formula  space group  method  result
VCo$_{4}$Ga$_{3}$  Cmcm  r2SCAN meta-GGA  conventional cell volume (32 atoms) 373.2 Å³
HfNb$_{2}$N$_{3}$  P-3m1  DFT (PBEsol)  conventional cell volume (Z = 1) 64.54 Å³
CoCu2Al  R-3m  PET-OMat-S (machine-learned potential)  conventional cell volume (hexagonal axes) 148.7 Å³; number of atoms in the cell 12
Cs$_{4}$BiNbCl$_{12}$  P-3m1  MACE-MPA-0 (machine-learned potential)  conventional cell volume (Z = 1) 723.2 Å³; volume per atom 40.18 Å³
Pd$_{5}$PtC$_{2}$  C2  r2SCAN meta-GGA  conventional cell volume 211.6 Å³; number of formula units Z 2; volume per atom 13.23 Å³
NaBiSeTe  R3m  DFT (PBEsol)  conventional cell volume (hexagonal axes, Z = 3) 349.7 Å³
C15 LaRu$_{2}$  -  revTPSS  conventional cell volume 442.8 Å³; number of formula units Z 8; volume per atom 18.45 Å³
TaNbSi4  P2  DFT (PBEsol)  conventional cell volume 258.8 Å³; number of formula units Z 3